Calculated properties

Sn2Ge2Si3C [Pm] / SG4 (remark: doubtful: it includes the strain energy of another functional's geometry) / formation energy referenced to the R3m phases of Ge$_{4}$Si$_{3}$C and Sn$_{4}$Si$_{3}$C: 22.29 meV/atom